First-principles data

Task: estimate the r²SCAN+D4 result for LiH (Fm3̄m, no. 225).
Answer: magnetic moment per formula unit 0.00 μB

Q: What does DFT-r2SCAN give for Ru₂MgSb (Fm3̄m, no. 225)?
A: The total spin moment is 0.00 μB per formula unit.

Q: What does DFT-r2SCAN give for Zr3Ni4Ge4 (Immm)?
A: The net magnetic moment is 0.00 μB/formula unit.

Q: What does DFT-r2SCAN give for CdThF6 (C2/m)?
A: The magnetic moment is 0.00 μB per formula unit.

Task: estimate the r²SCAN+rVV10 result for In₂CuSi₂N₅ (Cmc2₁, no. 36).
Answer: magnetic moment per formula unit 0.00 μB

Task: estimate the DFT-r2SCAN result for CoSi₂ (P4/mmm, no. 123) (remark: other calculations of this phase find no net moment).
Answer: magnetic moment per formula unit 0.51 μB

Task: estimate the r²SCAN+U result for SnNiF₄ (Fdd2, no. 43).
Answer: net magnetic moment per formula unit 0.00 μB

Q: What does DFT-r2SCAN give for Mn5Ge (Cmmm) (remark: the magnetic order is undecided)?
A: The net moment is 2.40 μB per formula unit.